DFT results

According to r²SCAN, the (10-12) surface of trigonal BiRhGeO<sub>6</sub> (space group P-31c) (top layer 2 O, then 2 O and RhGe) has a surface energy σ of 0.69 J m-2.
At the r²SCAN level, the (101) surface of AgZn2GaS4 (space group I-4) shows a surface energy σ of 0.66 J m-2.
According to r²SCAN, the (0001) surface of hexagonal TlPb<sub>2</sub>LaSnSe<sub>4</sub>S (space group P6<sub>3</sub>mc) (remark: may be polar) has a surface energy σ of 0.30 J m-2.
According to GGA-PBEsol, the (10-10) surface of Re3Si (space group R-3c) has a surface energy σ of 2.55 J m-2.
At the r²SCAN level, the (310) surface of tetragonal V<sub>8</sub>Cr (space group I4/mmm) shows a surface energy σ of 2.61 J m-2.
According to r²SCAN+rVV10, the (01-12) surface of rhombohedral MgHgTe<sub>2</sub> (space group R-3m) (remark: perhaps lowered by a distortion) has a surface energy σ of 0.69 J m-2.
According to r²SCAN, the (001) surface of tetragonal Nb<sub>2</sub>Co<sub>2</sub>AlSb (space group P-4m2) (no spin) (remark: may be polar) has a surface energy σ of 2.40 J m-2.
According to r²SCAN, the (001) surface of orthorhombic HfTa<sub>2</sub>N<sub>4</sub> (space group Cmcm) has a surface energy σ of 1.52 J m-2.
At the r²SCAN+rVV10 level, the (111) surface of monoclinic bismuth scandium oxide (space group C2/c) shows a surface energy σ of 0.96 J m-2.
According to r²SCAN+rVV10, the (010) surface of orthorhombic Y<sub>4</sub>HgTe<sub>3</sub> (space group Cmmm) has a surface energy σ of 0.76 J m-2.
According to HSE, the (110) surface of Y2AuAg3 (space group P4mm) (5.2 Å film) (remark: doubtful: it includes the strain energy of another functional's geometry) has a surface energy σ of 0.97 J m-2.
At the DFT-LDA level, the (113) surface of Sc2PdAl8 (space group P4/mmm) shows a surface energy σ of 1.41 J m-2.